Computed values

At the r²SCAN+rVV10 level, BaMgSb₂Sn [No. 36] shows an E_above_hull of 78 meV/atom, a cohesive energy of 3.29 eV/atom, a DOS(EF) of 0.08 per eV per atom, an unrenormalised electronic heat capacity coefficient of 1.00 mJ/(mol K²), a theoretical density of 5.30 g/cm^3 and a spin-orbit-corrected formation energy per atom of -0.672 eV/atom.
At the r2SCAN meta-GGA level, AuGa₈Pd₂ [No. 12] shows an E_above_hull of 74 meV/atom, a cohesive energy of 3.36 eV/atom, a DOS(EF) of 0.18 per eV per atom, an unrenormalised electronic heat capacity coefficient of 4.6 mJ/(mol K²), a theoretical density of 8.88 g/cm^3 and a spin-orbit-corrected formation energy per atom of -0.241 eV/atom.
According to PBEsol+DMFT, tetragonal perovskite monostrontium ruthenate (SrRuO3) [No. 140] has an electronic specific-heat coefficient γ of 38.680 mJ/(mol K²). As measured, SrRuO3 (Pnma) has a Sommerfeld coefficient of 33 mJ/(mol K²).
According to r2SCAN meta-GGA, Cu₇IrZn₄ [No. 2] has an E_above_hull of 55 meV/atom, a cohesive energy of 3.43 eV/atom, a DOS(EF) of 0.30 per eV per atom, an unrenormalised electronic heat capacity coefficient of 8.4 mJ/(mol K²), a theoretical density of 10.04 g/cm^3 and a spin-orbit-corrected formation energy per atom of -0.072 eV/atom.
According to r2SCAN meta-GGA, Pr3Os4Ge13 [Pm-3n] (remark: 4f levels left out) has an E_above_hull of 81 meV/atom, a DOS(EF) of 0.43 per eV per atom, an unrenormalised electronic heat capacity coefficient of 20.2 mJ/(mol K²), a theoretical density of 9.22 g/cm^3 and a spin-orbit-corrected formation energy per atom of -0.308 eV/atom.
According to r2SCAN meta-GGA, Y4Fe3Ga16 [P4/mmm] has an E_above_hull of 10 meV/atom, a cohesive energy of 3.74 eV/atom, a DOS(EF) of 0.31 per eV per atom, an unrenormalised electronic heat capacity coefficient of 16.6 mJ/(mol K²) and a theoretical density of 6.73 g/cm^3.
At the r2SCAN meta-GGA level, Sc2Rh5SnGe2 [P4/mbm] shows an E_above_hull of 65 meV/atom, a cohesive energy of 5.45 eV/atom, a DOS(EF) of 0.43 per eV per atom, an unrenormalised electronic heat capacity coefficient of 10.2 mJ/(mol K²), a theoretical density of 8.95 g/cm^3 and a spin-orbit-corrected formation energy per atom of -0.816 eV/atom.
At the r²SCAN+U level, Ag₂Mn₃O₈ [No. 12] shows an E_above_hull of 36 meV/atom, a DOS(EF) of 0.21 per eV per atom, an unrenormalised electronic heat capacity coefficient of 6.4 mJ/(mol K²) and a theoretical density of 5.77 g/cm^3.
At the PBEsol+DMFT level, the (110) surface of WFe2Al [P4/mmm] (4.0 Å film) shows an electronic specific-heat coefficient γ of 32.100 mJ/(mol K²).
According to r²SCAN+rVV10, RbSb2 [C2/m] has a constant-volume heat capacity (Cv, 50 K) of 46.8 J/(mol K), a constant-volume heat capacity (Cv, 100 K) of 63.9 J/(mol K), a constant-volume heat capacity (Cv, 200 K) of 71.7 J/(mol K), a constant-volume heat capacity (Cv, 298 K) of 73.2 J/(mol K), a constant-volume heat capacity (Cv, 600 K) of 74.4 J/(mol K) and a constant-volume heat capacity (Cv, 1000 K) of 74.7 J/(mol K).
According to PBEsol+DMFT, Ni₃Sb₄Sr₂ [No. 115] has an electronic specific-heat coefficient γ of 12.825 mJ/(mol K²).
According to r2SCAN meta-GGA, Ag₆Ga₈Zn [No. 148] has an E_above_hull of 77 meV/atom, a cohesive energy of 2.70 eV/atom, a DOS(EF) of 0.29 per eV per atom, an unrenormalised electronic heat capacity coefficient of 10.1 mJ/(mol K²) and a theoretical density of 7.88 g/cm^3.
According to r2SCAN meta-GGA, Co₆La₁₂Sb [No. 204] has an E_above_hull of 75 meV/atom, a cohesive energy of 4.26 eV/atom, a DOS(EF) of 0.65 per eV per atom, an unrenormalised electronic heat capacity coefficient of 29.3 mJ/(mol K²), a theoretical density of 6.70 g/cm^3 and a spin-orbit-corrected formation energy per atom of -0.152 eV/atom.
At the r2SCAN meta-GGA level, Y3CuS [Pnma] shows an E_above_hull of 59 meV/atom, a cohesive energy of 4.81 eV/atom, a DOS(EF) of 0.45 per eV per atom, an unrenormalised electronic heat capacity coefficient of 5.30 mJ/(mol K²) and a theoretical density of 4.93 g/cm^3.
At the r²SCAN with the coupling to phonons level, β-niobium subcarbide shows an electronic heat capacity coefficient calculated with r2SCAN, after any correction for spin-orbit interaction of 3.30 mJ/(mol K²). In the lab, Nb2C (orthorhombic) shows a Sommerfeld coefficient of 0.84 mJ/(mol K²) (low-temperature specific heat).
At the PBEsol+DMFT level, AuPtRuV [No. 47] shows an electronic specific-heat coefficient γ of 20.928 mJ/(mol K²).
According to PBEsol+DMFT, triiron boride (Fe₃B) [No. 121] (biaxially strained by -3.6% in the (100) plane) has an electronic specific-heat coefficient γ of 36.772 mJ/(mol K²).
According to r²SCAN+rVV10, BaAu2GeSe3S [P1] has a S_vib at 50 K of 73.6 J/(mol K), a S_vib at 100 K of 154.4 J/(mol K), a S_vib at 200 K of 267.2 J/(mol K), a S_vib at 298 K of 340.8 J/(mol K), a S_vib at 600 K of 476.8 J/(mol K) and a S_vib at 1000 K of 577.6 J/(mol K).
At the r²SCAN+U level, Mg₃₀NiO₃₂V [No. 123] shows a constant-volume heat capacity (Cv, 50 K) of 32 J/(mol K), a constant-volume heat capacity (Cv, 100 K) of 262 J/(mol K), a constant-volume heat capacity (Cv, 200 K) of 858 J/(mol K), a constant-volume heat capacity (Cv, 298 K) of 1178 J/(mol K), a constant-volume heat capacity (Cv, 600 K) of 1472 J/(mol K) and a constant-volume heat capacity (Cv, 1000 K) of 1549 J/(mol K).
According to PBEsol+DMFT, Ti2W [I4/mmm] has an electronic specific-heat coefficient γ of 14.619 mJ/(mol K²).
At the r2SCAN meta-GGA level, Ni₅Sb₂ with Zn substituted for 10 of the 20 Ni atoms (remark: it fails the test of stability) shows a volume change on formation from the elements of -10.1 %, an enthalpy of formation from the elements of -0.0856 eV/atom and a reaction energy for formation from competing phases of 0.13 eV/atom.
According to r²SCAN+rVV10, AgInMg₂Te₄ [No. 121] has a constant-volume heat capacity (Cv, 50 K) of 90.4 J/(mol K), a constant-volume heat capacity (Cv, 100 K) of 144.8 J/(mol K), a constant-volume heat capacity (Cv, 200 K) of 181.6 J/(mol K), a constant-volume heat capacity (Cv, 298 K) of 190.4 J/(mol K), a constant-volume heat capacity (Cv, 600 K) of 197.6 J/(mol K) and a constant-volume heat capacity (Cv, 1000 K) of 198.4 J/(mol K).
According to r2SCAN meta-GGA, Sc4Co3Ru [P4/mmm] has an E_above_hull of 5 meV/atom, a cohesive energy of 4.94 eV/atom, a DOS(EF) of 0.37 per eV per atom, an unrenormalised electronic heat capacity coefficient of 6.88 mJ/(mol K²) and a theoretical density of 6.03 g/cm^3.
At the PBEsol+DMFT level, Rh2CdGa3 [Fmmm] shows an electronic specific-heat coefficient γ of 7.878 mJ/(mol K²).